First-principles data

Ni$_{2}$SSe$_{2}$ in R$\bar{3}$m / PBEsol+DMFT / Sommerfeld coefficient γ 9.050 mJ/(mol K²)
AlMn$_{2}$Mo in Fm$\bar{3}$m, (001) biaxial strain, ε = -3% / PBEsol+DMFT / Sommerfeld coefficient γ 35.208 mJ/(mol K²)
ordered W$_{0.5}$Mo$_{0.5}$Al in Pmmm / PBEsol+DMFT / Sommerfeld coefficient γ 3.098 mJ/(mol K²)
Nb$_{5}$Te$_{2}$ in I4/mmm / PBEsol+DMFT / Sommerfeld coefficient γ 16.121 mJ/(mol K²)
YTi2N3 in I4/mmm, -1% biaxial strain in the (001) plane / PBEsol+DMFT / Sommerfeld coefficient γ 6.324 mJ/(mol K²)
PdPtNi$_{6}$ in Fm$\bar{3}$m / PBEsol+DMFT / Sommerfeld coefficient γ 126.40 mJ/(mol K²)
Ni$_{3}$Co$_{4}$Pt in Pmm2, (010) biaxial strain, ε = -1% / PBEsol+DMFT / Sommerfeld coefficient γ 141.20 mJ/(mol K²)
Zn$_{5}$V in Cmmm / PBEsol+DMFT / Sommerfeld coefficient γ 14.148 mJ/(mol K²)
PtCo$_{4}$ in Immm / PBEsol+DMFT / Sommerfeld coefficient γ 92.60 mJ/(mol K²)
Ag$_{3}$Au$_{2}$Ni$_{4}$ in C2/m, keeping the Pd$_{4}$Au$_{2}$Ag$_{3}$ lattice / PBEsol+DMFT / Sommerfeld coefficient γ 80.577 mJ/(mol K²)
Al$_{3}$Ru$_{2}$ in P$\bar{3}$m1 / PBEsol+DMFT / Sommerfeld coefficient γ 3.445 mJ/(mol K²)
Ga$_{5}$CoIr$_{6}$(001) surface in Immm, 6.4 Å thick film / PBEsol+DMFT / Sommerfeld coefficient γ 31.24 mJ/(mol K²)